Simulation summary

r2SCAN gives Mg-doped InP (10^18 cm⁻³) grown at 600 °C with an anion share of 1 a log10 of the holes per cm³ of 17.92, a log10 of the compensating charge per cm³ of 13.66 and a supersaturation of 0.406 eV.